First-principles data

Within r2SCAN, Tl6SeO12 in R-3 is found to have a states at the Fermi level of 0.018 per eV per atom. Within HSE06, ordered Rb₁.₅Na₀.₅TeO₃ in P3̄m1 is found to have a calculated least direct gap of 4.71 eV, a calculated band gap with spin-orbit coupling of 4.53 eV and a calculated least direct gap with spin-orbit coupling of 4.71 eV. HgGe2I4 in R-3m was studied in r2SCAN+SOC, where its valence spin splitting equals 0.00 meV, its valence spin splitting coefficient α equals 0.00 eV Å, its conduction spin splitting equals 0.00 meV and its conduction spin splitting coefficient α equals 0.00 eV Å. Within HSE06, CaCuSb in P6₃/mmc is found to have a calculated band gap of 0.29 eV. Mg₅NiO₆ in C2/m was studied in r2SCAN, where its net moment equals 0.00 μB per atom. NiPtAs2 in P-3m1 was studied in HSEsol, where its lowest optical phonon at the zone centre (negative if imaginary) equals 85.42 cm⁻¹. Ra₂CrUO₆ in Fm3̄m was studied in r2SCAN+U, where its sizes of spin moments (with spin-orbit coupling, Cr) equals 2.50 μB, its sizes of spin moments (with spin-orbit coupling, U) equals 0.82 μB and its net spin moment (with spin-orbit coupling) equals 2.05 μB per formula unit. Within HSE06, YRhC₂ in Amm2 (+2% [010] uniaxial strain) is found to have a lowest optical phonon at the zone centre (negative if imaginary) of 148.4 cm⁻¹.